First-principles data

Nb2O3BrCl3 [Pna21] / an optimally tuned hybrid (PBE-based, with a spin-orbit correction) / calculated direct–fundamental bandgap difference (optimally tuned hybrid functional) 0.00 eV
defect chalcopyrite Al2ZnSe4 / an optimally tuned hybrid (PBE-based, with a spin-orbit correction) / calculated direct–fundamental bandgap difference (optimally tuned hybrid functional) 0.00 eV
YLF (YLiF4) / an optimally tuned hybrid (PBE-based, with a spin-orbit correction) / calculated direct–fundamental bandgap difference (optimally tuned hybrid functional) 0.00 eV
K2BiH [Cmcm] / an optimally tuned hybrid (PBE-based, with a spin-orbit correction) / calculated direct–fundamental bandgap difference (optimally tuned hybrid functional) 0.00 eV